Calculated properties

Within r2SCAN+rVV10, monoclinic CuAl5Te8 [C2] is found to have a volume of the conventional unit cell (28 atoms) of 845.3 Å³.